Q: What does r2SCAN+rVV10 give for a vertical MoSeS/Bi₂Se₃ heterostructure of monolayers?
A: The binding energy is 15.22 meV/Å² and the spacing is 3.382 Å.

Task: estimate the r²SCAN result for the (102) surface of AgTaF6 (space group P42/mcm) (ending in F over F and F).
Answer: outer atoms move out from slab middle (F) 0.14 Å

Task: estimate the r2SCAN+rVV10 result for Ga₃AsSe₃ (space group Cm, No. 8) (300 K).
Answer: cubic forces at classical thermal displacements percent of harmonic 17, four phonon percent of heat carrying phonons scattering 17 and tunnelling percent of conductivity 1

Q: What does r²SCAN give for PdCuIn4 (space group I422)?
A: The plasma frequency is 7.41 eV, the rms Fermi velocity is 10.3 ×10⁵ m/s, the resistivity times mean free path is 9.88 ×10⁻¹⁶ Ω m², the lowest plasma frequency is 7.13 eV, the highest plasma frequency is 7.55 eV and the resistivity times mean free path along best axis is 9.77 ×10⁻¹⁶ Ω m².

Task: estimate the HSE result for TiVRh (space group P2/c, No. 13) (pressurized to 10 GPa).
Answer: density of states within about 0.4 eV of the Fermi level 0.602 states/eV per atom

Task: estimate the r²SCAN result for CuTaNbTe₄ (space group Pm, No. 6).
Answer: colour CIELAB (L*) 66, colour CIELAB (a*) 0.00, colour CIELAB (b*) -4 and colour CIELAB (C*) 4

Q: What does r2SCAN+rVV10 give for Sr₂NiP (space group R3m, No. 160)?
A: The colour CIELAB (L*) is 68, the colour CIELAB (a*) is 8, the colour CIELAB (b*) is -2 and the colour CIELAB (C*) is 8.

Q: What does r²SCAN give for VFeCoBe (space group F-43m)?
A: The volume is 10.0 Å³ per atom.

Task: estimate the r²SCAN result for Sr2Pd4Ga3Sn (space group P-4m2).
Answer: interband ε2 (0.5 eV) 101, interband ε2 (0.75 eV) 51, interband ε2 (1 eV) 41, interband ε2 (1.25 eV) 28, interband ε2 (1.5 eV) 21 and interband ε2 (2 eV) 9.0

Q: What does r²SCAN give for Na2PdPtIn4 (space group Amm2)?
A: The calculated band gap with spin-orbit coupling is 0.00 eV.

Q: What does r²SCAN give for Mg2HfZrN4 (space group P2/m)?
A: The rms displacement at 298 K (Zr, a) is 0.062 Å, the rms displacement at 298 K (Zr, b) is 0.052 Å, the rms displacement at 298 K (Zr, c) is 0.052 Å, the rms displacement at 298 K (N, a) is 0.062 Å, the rms displacement at 298 K (N, b) is 0.061 Å and the rms displacement at 298 K (N, c) is 0.061 Å.

Q: What does r²SCAN give for NpOs₂Si₂ (space group I4/mmm, No. 139)?
A: The interband ε2 (3 eV) is 13 and the interband ε2 (5 eV) is 9.7.